1. Cu2PdSiTe4 (#121): r²SCAN+rVV10 magnitude of C_Q(Pd) 37.0 MHz, highest NQR transition frequency for Pd 11.1 MHz, EFG tensor eigenvalue V_zz for Si -0.13 ×10²¹ V/m², EFG asymmetry parameter η at the Si site 0.00, EFG tensor eigenvalue V_zz for Te 32.9 ×10²¹ V/m², EFG asymmetry parameter η at the Te site 0.35
2. alpha-cristobalite GeO2, (100) face, top layer GeO, then O, from the bulk band edges: DFT-r2SCAN conduction band minimum below the vacuum level 4.85 eV
3. Sr2CdAs2 (#36): r²SCAN+rVV10 and r²SCAN most intense Raman peak 143 1/cm, integrated intensity of the strongest Raman line as a percentage of the total 24, Raman efficiency dS/dΩ of the most intense line 790 ×10⁻⁹ per cm per sr, Raman efficiency (total) 3200 ×10⁻⁹ per cm per sr, average electronic dielectric constant 8.82
4. HfTaFe2 (P4/mmm): DFT-r2SCAN density of states at the Fermi level with spin-orbit coupling 0.60 per eV per atom, atomization energy per atom with SOC 5.79 eV per atom
5. Pb2RuO5 (#107): DFT-HSE06 calculated min. direct gap 2.17 eV, calculated electronic band gap E_g with SOC included 2.05 eV, calculated minimum direct band gap with spin-orbit coupling 2.07 eV
6. TiRuAs (#46): DFT-r2SCAN (remark: metallic, and in good metals electrons carry most of the heat) bulk/shear modulus ratio 2.63, speed of longitudinal sound waves 6.01 km/s, transverse elastic wave velocity v_t 3.02 km/s, mean sound velocity v_m 3.39 km/s, Debye temperature 410 K, minimum lattice thermal conductivity 1.1 W/(m K)
7. ScZrCu4Al2 (#123): DFT-r2SCAN interband ε_2 at 3 eV 11, interband ε_2 at 5 eV 11
8. ZrNbC2 (#123): DFT-r2SCAN average net Bader charge per Zr atom 1.99 e, average net Bader charge per Nb atom 1.84 e, average net Bader charge per C atom -1.91 e